Computed values

crystal  space group  system  method  result
Ti3 Y1  No. 63  -  DFT-PBEsol  lowest zone-center optical phonon frequency (negative if imaginary) 84.81 cm-1; λ_ep 0.461; electron MFP at room temperature 2.818 nm
bromoform (CHBr3)  P63  at 1.5 GPa  SevenNet-l3i5+D3(BJ) (machine-learned potential)  lowest zone-center optical phonon frequency (negative if imaginary) 28.66 cm-1
Ge1 Se4 Sn1  No. 65  -  HSEsol  lowest zone-center optical phonon frequency (negative if imaginary) -95.27 cm-1
stannite Cu2HgGeS4  No. 121  -1% isotropic strain within the (110) plane  DFT-PBEsol  lowest zone-center optical phonon frequency (negative if imaginary) 41.28 cm-1
Mn3ZnGe2  P6/mmm  -  DFT-PBEsol  lowest zone-center optical phonon frequency (negative if imaginary) 31.85 cm-1
Mn1 Pb2  No. 140  under +4.5% shear between [110] and [001]  MACE-MPA-0 (machine-learned potential)  lowest zone-center optical phonon frequency (negative if imaginary) 40.96 cm-1
SrPbLaTaO6  Cm  on the lattice of BaSrLaTaO6  DFT-HSE06  lowest zone-center optical phonon frequency (negative if imaginary) -37.08 cm-1
C2 N4 Nb1 Zr5  No. 187  -  PET-OMAD-S (machine-learned potential)  lowest zone-center optical phonon frequency (negative if imaginary) 76.73 cm-1
Al2 As3 Bi1 In2  No. 25  -  PET-OMat-S (machine-learned potential)  lowest zone-center optical phonon frequency (negative if imaginary) 34.18 cm-1; mean κ_lat (T = 300 K) 6.103 W m-1 K-1; lattice thermal conductivity (κ_xx + κ_yy + κ_zz)/3 at room temperature with one isotope per element 6.108 W m-1 K-1
S1 Te4 Zn5  No. 160  -  MACE-MPA-0 (machine-learned potential)  lowest zone-center optical phonon frequency (negative if imaginary) 29.80 cm-1
SbSBr  C2/m  at 4 GPa  DFT (LDA)  lowest zone-center optical phonon frequency (negative if imaginary) 57.78 cm-1
As1 Ni1 Sb1  No. 31  -  DFT-PBEsol  lowest zone-center optical phonon frequency (negative if imaginary) 94.84 cm-1
Cs1 F6 Ge1 Li1  No. 149  using the RbLiGeF6 cell parameters  DFT-r2SCAN  lowest zone-center optical phonon frequency (negative if imaginary) 54.82 cm-1; average high-frequency dielectric constant 2.006; mean long-wavelength refractive index 1.416; birefringence (n_e − n_o) 0.010
K2Pb2S3  C2/m  -  DFT-PBEsol  lowest zone-center optical phonon frequency (negative if imaginary) 40.07 cm-1; average high-frequency dielectric constant 6.292; mean long-wavelength refractive index 2.508
Mo3 S7 Se1 Sn1  No. 156  -  r2SCAN+D3(BJ)  lowest zone-center optical phonon frequency (negative if imaginary) 17.51 cm-1
Bi1 F8 Na5  No. 12  using the Ag5BiF8 cell parameters  DFT-r2SCAN  lowest zone-center optical phonon frequency (negative if imaginary) -48.82 cm-1; average high-frequency dielectric constant 1.984; mean long-wavelength refractive index 1.408
3R β-CuCNS  No. 160  +2% uniaxial deformation along [11-20], cell otherwise fixed  DFT-PBEsol  lowest zone-center optical phonon frequency (negative if imaginary) 126.2 cm-1; average high-frequency dielectric constant 4.971; mean long-wavelength refractive index 2.230
Al2 Sc1 Zr3  No. 115  -  DFT-PBEsol  lowest zone-center optical phonon frequency (negative if imaginary) 85.31 cm-1; basal-plane resistivity due to electron-phonon scattering at room temperature 62.99 μΩ cm; phonon-limited resistivity along the c axis at room temperature 87.51 μΩ cm; λ_ep 0.603; electron MFP at room temperature 2.968 nm
gamma-H4NBr  No. 129  -  PBEsol+D3  lowest zone-center optical phonon frequency (negative if imaginary) 79.07 cm-1
Ba2 Ge1 O4  No. 139  uniaxial strain ε = +1% along [001]  DFT-r2SCAN  lowest zone-center optical phonon frequency (negative if imaginary) 103.2 cm-1
B1 In3 P4  No. 25  -  GFN1-xTB (tight binding)  lowest zone-center optical phonon frequency (negative if imaginary) 39.80 cm-1
Co3 Ni1 Rh2  No. 12  -  DFT-HSE06  lowest zone-center optical phonon frequency (negative if imaginary) 92.79 cm-1
Ta1 W5  No. 65  -3.6% uniaxial deformation along [001], cell otherwise fixed  SevenNet-l3i5 (machine-learned potential)  lowest zone-center optical phonon frequency (negative if imaginary) 117.5 cm-1
1T-PdSe2  -  at 10 GPa  rev-vdW-DF2  lowest zone-center optical phonon frequency (negative if imaginary) 117.6 cm-1